Hf<sub>2</sub>Au in I4/mmm by PBE -> unit cell volume (6 atoms) 123.9 Å³, volume per atom 20.64 Å³
L21 ScNi<sub>2</sub>Ga by PBEsol -> unit cell volume 211.5 Å³, number of atoms in the cell 16
AgZnAs in P6<sub>3</sub>mc by PBEsol -> unit cell volume (6 atoms) 118.5 Å³, volume per atom 19.75 Å³
PdAgS<sub>4</sub> in P2/c by PBEsol -> unit cell volume (12 atoms) 223.0 Å³